First-principles data

formula; space group; functional; result
Gd3SiI3; I4132, cubic; r2SCAN+rVV10; "shortest Gd–Si bond length 2.82 angstrom; shortest Gd–I bond length 3.16 angstrom"
trimanganese silicide (Mn3Si); I4/mmm, tetragonal; r2SCAN; "PDOS(EF) of manganese 3d orbitals per eV per atom of Mn 0.47; PDOS(EF) of silicon 3p orbitals per eV per atom of Si 0.070"